Ag3TaTe4 in P-43m, electrons by HSE06 with spin–orbit coupling → thermoelectric power (TEP) at 600 K with doping of 1e+18 per cubic centimetre -697 μV/K, thermoelectric power (TEP) at 600 K with doping of 1e+19 per cubic centimetre -499 μV/K, thermoelectric power (TEP) at 600 K with doping of 1e+20 per cubic centimetre -301 μV/K, thermoelectric power (TEP) at 600 K with doping of 1e+21 per cubic centimetre -108 μV/K
Ag2BiO3 (silver bismuth oxide) in Pnn2, No. 34, holes by r²SCAN with spin–orbit coupling (remark: The undoped crystal's own electrons and holes change the coefficient by 10 μV/K or more up to 10¹⁹ per cm³ at 900 K, and the second set's often at heavier doping and lower temperature too. Those values hang on the gap, and on giving electrons and holes the same relaxation time. r2SCAN usually makes a gap too narrow. HSE06 gives these bands a gap of 1.50 eV) → thermoelectric power (TEP) at 600 K with doping of 1e+18 per cubic centimetre 636 μV/K, thermoelectric power (TEP) at 600 K with doping of 1e+19 per cubic centimetre 440 μV/K, thermoelectric power (TEP) at 600 K with doping of 1e+20 per cubic centimetre 251 μV/K, thermoelectric power (TEP) at 600 K with doping of 1e+21 per cubic centimetre 111 μV/K
ordered Hg0.5Cd0.5Te in P3m1, No. 156, holes by HSE06 with spin–orbit coupling → thermoelectric power (TEP) at 600 K with doping of 1e+18 per cubic centimetre 290 μV/K, thermoelectric power (TEP) at 600 K with doping of 1e+19 per cubic centimetre 334 μV/K, thermoelectric power (TEP) at 600 K with doping of 1e+20 per cubic centimetre 164 μV/K, thermoelectric power (TEP) at 600 K with doping of 1e+21 per cubic centimetre 48 μV/K
Ba3Nb6Si4O26 in P-62m, electrons by HSE06 with spin–orbit coupling → thermoelectric power (TEP) at 600 K with doping of 1e+18 per cubic centimetre -674 μV/K, thermoelectric power (TEP) at 600 K with doping of 1e+19 per cubic centimetre -475 μV/K, thermoelectric power (TEP) at 600 K with doping of 1e+20 per cubic centimetre -276 μV/K, thermoelectric power (TEP) at 600 K with doping of 1e+21 per cubic centimetre -74 μV/K
Mg2NF in I41/amd, holes by r²SCAN with spin–orbit coupling → thermoelectric power (TEP) at 600 K with doping of 1e+18 per cubic centimetre 772 μV/K, thermoelectric power (TEP) at 600 K with doping of 1e+19 per cubic centimetre 574 μV/K, thermoelectric power (TEP) at 600 K with doping of 1e+20 per cubic centimetre 376 μV/K, thermoelectric power (TEP) at 600 K with doping of 1e+21 per cubic centimetre 179 μV/K
Sr2AgCuO4 in P4/mmm, electrons by r²SCAN with spin–orbit coupling (remark: The undoped crystal's own electrons and holes change the coefficient by 10 μV/K or more up to 10²¹ per cm³ at 300 K, up to 10²¹ at 600 K and up to 10²¹ at 900 K, and the second set's often at heavier doping and lower temperature too. Those values, of which some even have their sign reversed, hang on the overlap, and on giving electrons and holes the same relaxation time. r2SCAN can close a real gap. HSE06 gives these bands no gap) → thermoelectric power (TEP) at 600 K with doping of 1e+18 per cubic centimetre 13 μV/K, thermoelectric power (TEP) at 600 K with doping of 1e+19 per cubic centimetre 13 μV/K, thermoelectric power (TEP) at 600 K with doping of 1e+20 per cubic centimetre 13 μV/K, thermoelectric power (TEP) at 600 K with doping of 1e+21 per cubic centimetre 16 μV/K
ZnBeS2 in Cm, holes by HSE06 with spin–orbit coupling → thermoelectric power (TEP) at 600 K with doping of 1e+18 per cubic centimetre 601 μV/K, thermoelectric power (TEP) at 600 K with doping of 1e+19 per cubic centimetre 404 μV/K, thermoelectric power (TEP) at 600 K with doping of 1e+20 per cubic centimetre 224 μV/K, thermoelectric power (TEP) at 600 K with doping of 1e+21 per cubic centimetre 110 μV/K
KAuS (potassium gold sulfide) in Cmcm, No. 63, negative charge carriers (e⁻) by HSE06 with spin–orbit coupling → thermoelectric power (TEP) at 600 K with doping of 1e+18 per cubic centimetre -522 μV/K, thermoelectric power (TEP) at 600 K with doping of 1e+19 per cubic centimetre -326 μV/K, thermoelectric power (TEP) at 600 K with doping of 1e+20 per cubic centimetre -143 μV/K, thermoelectric power (TEP) at 600 K with doping of 1e+21 per cubic centimetre -59 μV/K
CsSi(P2O7)F in P21, No. 4, holes by HSE06 with spin–orbit coupling (remark: The holes are so heavy that they may hop rather than move in bands, which the calculation assumes) → thermoelectric power (TEP) at 600 K with doping of 1e+18 per cubic centimetre 792 μV/K, thermoelectric power (TEP) at 600 K with doping of 1e+19 per cubic centimetre 594 μV/K, thermoelectric power (TEP) at 600 K with doping of 1e+20 per cubic centimetre 395 μV/K, thermoelectric power (TEP) at 600 K with doping of 1e+21 per cubic centimetre 193 μV/K
α-NaFeO2-type KBiSe2, holes by r²SCAN with spin–orbit coupling (remark: The undoped crystal's own electrons and holes change the coefficient by 10 μV/K or more up to 10¹⁹ per cm³ at 900 K, and the second set's often at heavier doping and lower temperature too. Those values, of which some even have their sign reversed, hang on the gap, and on giving electrons and holes the same relaxation time. r2SCAN usually makes a gap too narrow. HSE06 gives these bands a gap of 1.17 eV) → thermoelectric power (TEP) at 600 K with doping of 1e+18 per cubic centimetre 812 μV/K, thermoelectric power (TEP) at 600 K with doping of 1e+19 per cubic centimetre 616 μV/K, thermoelectric power (TEP) at 600 K with doping of 1e+20 per cubic centimetre 418 μV/K, thermoelectric power (TEP) at 600 K with doping of 1e+21 per cubic centimetre 219 μV/K
indium monotelluride-I, holes by HSE06 with spin–orbit coupling → thermoelectric power (TEP) at 600 K with doping of 1e+18 per cubic centimetre -46 μV/K, thermoelectric power (TEP) at 600 K with doping of 1e+19 per cubic centimetre 96 μV/K, thermoelectric power (TEP) at 600 K with doping of 1e+20 per cubic centimetre 92 μV/K
inverse perovskite Sr3GeO in Pnma, No. 62, negative charge carriers (e⁻) by r²SCAN with spin–orbit coupling (remark: The undoped crystal's own electrons and holes change the coefficient by 10 μV/K or more up to 10¹⁸ per cm³ at 600 K and up to 10¹⁹ at 900 K, and the second set's often at heavier doping and lower temperature too. Those values hang on the gap, and on giving electrons and holes the same relaxation time. r2SCAN usually makes a gap too narrow. HSE06 gives these bands a gap of 0.70 eV) → thermoelectric power (TEP) at 600 K with doping of 1e+18 per cubic centimetre -469 μV/K, thermoelectric power (TEP) at 600 K with doping of 1e+19 per cubic centimetre -297 μV/K, thermoelectric power (TEP) at 600 K with doping of 1e+20 per cubic centimetre -138 μV/K
YCu2ScO2Se2 in P4mm, holes by r²SCAN with spin–orbit coupling (remark: The undoped crystal's own electrons and holes change the coefficient by 10 μV/K or more up to 10¹⁸ per cm³ at 900 K, and the second set's often at heavier doping and lower temperature too. Those values hang on the gap, and on giving electrons and holes the same relaxation time. r2SCAN usually makes a gap too narrow. HSE06 gives these bands a gap of 2.10 eV) → thermoelectric power (TEP) at 600 K with doping of 1e+18 per cubic centimetre 720 μV/K, thermoelectric power (TEP) at 600 K with doping of 1e+19 per cubic centimetre 522 μV/K, thermoelectric power (TEP) at 600 K with doping of 1e+20 per cubic centimetre 328 μV/K, thermoelectric power (TEP) at 600 K with doping of 1e+21 per cubic centimetre 152 μV/K
Sr2ScAlSe5 (strontium scandium aluminum selenide) in Cmc21, No. 36, holes by r²SCAN with spin–orbit coupling → thermoelectric power (TEP) at 600 K with doping of 1e+18 per cubic centimetre 608 μV/K, thermoelectric power (TEP) at 600 K with doping of 1e+19 per cubic centimetre 411 μV/K, thermoelectric power (TEP) at 600 K with doping of 1e+20 per cubic centimetre 225 μV/K, thermoelectric power (TEP) at 600 K with doping of 1e+21 per cubic centimetre 79 μV/K
Ba2MgAsP in Cmc21, No. 36, negative charge carriers (e⁻) by r²SCAN with spin–orbit coupling → thermoelectric power (TEP) at 600 K with doping of 1e+18 per cubic centimetre -510 μV/K, thermoelectric power (TEP) at 600 K with doping of 1e+19 per cubic centimetre -315 μV/K, thermoelectric power (TEP) at 600 K with doping of 1e+20 per cubic centimetre -143 μV/K, thermoelectric power (TEP) at 600 K with doping of 1e+21 per cubic centimetre -68 μV/K
AgAlGe2O6 in C2/c, No. 15, negative charge carriers (e⁻) by r²SCAN with spin–orbit coupling → thermoelectric power (TEP) at 600 K with doping of 1e+18 per cubic centimetre -470 μV/K, thermoelectric power (TEP) at 600 K with doping of 1e+19 per cubic centimetre -275 μV/K, thermoelectric power (TEP) at 600 K with doping of 1e+20 per cubic centimetre -108 μV/K